Computed values

Calculations on V$_{24}$Al$_7$BO$_{72}$ (space group P$\bar{1}$) with r²SCAN yield a magnetic moment of 0.00 μB per formula unit.

With HSE06+D3, we obtain for Ga$_2$SrAs$_2$O$_7$ (space group R32) a total magnetic moment per formula unit of 0.00 μB.

Calculations on MnEuKH$_6$ (space group F$\bar{4}$3m) with r²SCAN yield a total spin moment of 5.00 μB per formula unit.

Calculations on InMn$_4$Nb (space group F$\bar{4}$3m) with r²SCAN yield a magnetic moment of 0.00 μB/formula unit.

Calculations on Co$_2$SrH$_6$ (space group Fd$\bar{3}$m) with r²SCAN yield a total spin moment per formula unit of 2.00 μB.

With HSE, we obtain for CsMoO$_4$H (space group P2$_1$/c) a magnetic moment of 0.00 μB/formula unit.

With GAM, we obtain for PbAlFe$_{14}$ (space group Cmmm) (remark: another spin order may be lower) a total spin moment of 36.16 μB/formula unit.

Calculations on α-ZnP$_2$O$_6$ (space group C2/c) with r2SCAN+rVV10 yield a total spin moment of 0.00 μB/formula unit.